Simulation summary

Compound; Space group; Method; Result
GaN6Sc5; Amm2, #38; DFT (r2SCAN); unit-cell volume (24 atoms) 314.2 Å³
NaO14Sb2Sm3Ti2; P2/c, #13; DFT (r2SCAN); "unit-cell volume 548.2 Å³; number of formula units Z 2; volume per atom 12.46 Å³"
BrRb; P63/mmc, #194; DFT (r2SCAN); unit cell volume (Z = 2) 165.9 Å³
KLa2NbO6; C2/m; hybrid DFT (HSE06); "volume of the unit cell 630.0 Å³; number of atoms in the cell 40"
HfSe4Ti; Cmmm, #65; DFT-LDA; "unit cell volume 279.1 Å³; number of formula units Z 2"
AsFeLiO3; P1, #1; r2SCAN+U; volume of the conventional unit cell (12 atoms) 155.2 Å³
La2FeTiS6; Fm-3m; DFT (PBE); "unit cell volume (Z = 4) 783.3 Å³; volume per atom 19.58 Å³"
AlIr2La2; Cmce, #64; DFT (r2SCAN); conventional cell volume (20 atoms) 446.6 Å³
Heusler MnRh2Sn; -; vdW-DF2; conventional cell volume (Z = 4) 269.3 Å³
Hg3PbSe2Te2; R3m, #160; DFT (PBE); "conventional cell volume (hexagonal axes) 674.2 Å³; number of formula units Z 3"
Cl6CsV; C2/m, #12; DFT (PBEsol); "unit cell volume 474.9 Å³; number of atoms in the cell 16; volume per atom 29.68 Å³"
FePt3Zn2; P4/mmm, #123; DFT (r2SCAN); "unit cell volume 85.16 Å³; number of atoms in the cell 6"
AsS2SnY4; P2/m, #10; DFT (r2SCAN); "volume of the unit cell (Z = 1) 195.2 Å³; volume per atom 24.39 Å³"
La4Ni3Au; Pmm2; DFT (r2SCAN); unit-cell volume (8 atoms) 192.2 Å³
BiMo2O6; C2/c, #15; DFT (r2SCAN); "cell volume 455.4 Å³; number of formula units Z 4"
ClCsNaO2; Cm, #8; DFT (PBEsol); "volume of the unit cell 225.3 Å³; number of atoms in the cell 10; volume per atom 22.53 Å³"
CuGaO6Si2; R3, #146; DFT (r2SCAN); "volume of the unit cell (hexagonal axes, 30 atoms) 267.1 Å³; volume per atom 8.902 Å³"
BFeO3; P21/c, #14; r2SCAN+U; "cell volume V 219.0 Å³; number of formula units Z 4"
CaO2Sr; P4/mmm, #123; r2SCAN+D3(BJ)-ATM; "unit cell volume 61.78 Å³; number of atoms in the cell 4; volume per atom 15.44 Å³"
Cl14CsNi7Si7Y14; P-6, #174; r2SCAN+rVV10; volume of the unit cell (43 atoms) 1168 Å³
CdHg3S2Se2; Cmm2, #35; DFT (PBEsol); "unit cell volume 430.1 Å³; number of atoms in the cell 16"
As2BaO8Zr; C2/m, #12; vdW-DF2; "conventional cell volume (24 atoms) 410.5 Å³; volume per atom 17.11 Å³"
AlAsGaN; P3m1, #156; DFT (PBEsol); "unit cell volume 65.95 Å³; number of atoms in the cell 4; volume per atom 16.49 Å³"
CaH3Li; Pm-3m, #221; DFT (PBEsol); volume of the conventional unit cell (Z = 1) 45.66 Å³
CsCl-type RuSc; -; DFT (PBEsol); "unit-cell volume (Z = 1) 31.92 Å³; volume per atom 15.96 Å³"
LiPd2Sn; Fm-3m, #225; PET-MAD-S 1.6 (machine-learned potential); "cell volume 249.8 Å³; number of formula units Z 4"
Sc3S4; I4/mmm; r2SCAN+rVV10; "unit cell volume 273.0 Å³; number of formula units Z 2"
B23Ba3BeLi3; P4mm, #99; DFT (r2SCAN); "unit-cell volume 317.7 Å³; number of atoms in the cell 30; volume per atom 10.59 Å³"
BaLi2Mg2Si2; R-3m, #166; DFT (PBE); "volume of the conventional unit cell (hexagonal axes, 21 atoms) 472.9 Å³; volume per atom 22.52 Å³"
HgSTeZn; Cm, #8; DFT (PBEsol); unit-cell volume (16 atoms) 422.3 Å³
BiGa4P3; P-43m, #215; DFT (r2SCAN); "unit-cell volume (Z = 1) 182.0 Å³; volume per atom 22.76 Å³"
GeInRh3Se2; R-3m, #166; DFT (r2SCAN); volume of the conventional unit cell (hexagonal axes, Z = 3) 374.2 Å³